Calculated properties

MACE-MPA-0 (machine-learned potential) predicts that Cu1 Fe1 Ga2 Ir2 Ti2 in P-4m2 has a unit cell volume (Z = 1) of 110.8 Å³.
r²SCAN+rVV10 gives cesium lead mercury chloride (Cs2PbHgCl6) in C2/m a unit cell volume of 617.0 Å³, a number of atoms in the cell of 20 and a volume per atom of 30.85 Å³.
r²SCANh predicts that As26 Ga27 S1 in F-43m has a unit-cell volume (Z = 4) of 4916 Å³ and a volume per atom of 22.76 Å³.
r²SCAN+rVV10 gives rubidium indium tin selenide (RbInSn2Se6) in Cmcm a unit cell volume of 1312 Å³ and a number of atoms in the cell of 40.
DFT-PBE predicts that PtCuIr in F-43m has a volume of the unit cell (Z = 4) of 189.9 Å³ and a volume per atom of 15.82 Å³.
DFT-PBEsol gives the Sc-Pd-Pt-Bi compound Sc4Pd3PtBi4 in P-43m a unit cell volume of 265.7 Å³ and a number of formula units Z of 1.
DFT (r2SCAN) gives CdCrSi4O10 in P4/ncc a cell volume of 814.6 Å³ and a number of atoms in the cell of 64.
r²SCAN+rVV10 gives the Mg-Pt-Al compound MgPt2Al in P4/mmm a unit cell volume (4 atoms) of 59.32 Å³.